SrInTaO5 (C2/c, No. 15), electrons
functional: r2SCAN + SOC
Seebeck coefficient α for a doping density of 1e+18/cm³ at 300 K: -398 μV/K
Seebeck coefficient α for a doping density of 1e+19/cm³ at 300 K: -209 μV/K
Seebeck coefficient α for a doping density of 1e+20/cm³ at 300 K: -67 μV/K